DFT results

TlCuTiS₃ in Cmcm, #63 / DFT (r2SCAN) / total spin moment: 0.00 μB/formula unit
Fe₄Ir in I4/m, #87 / DFT (r2SCAN) / net magnetisation per formula unit: 12.02 μ_B
K₄W₂OCl₁₀ in I4/mmm, #139 / r2SCAN+U+rVV10 / magnetic moment: 0.00 μB/formula unit
Al2RuVO6 in P1 / r2SCAN+U (remark: the magnetic order is undecided) / total magnetic moment per formula unit: 0.00 μB